Simulation summary

With PBEsol, we obtain for theta-alumina(0 0 1) surface (21.9 Å film) a surface ionization potential of 6.62 eV.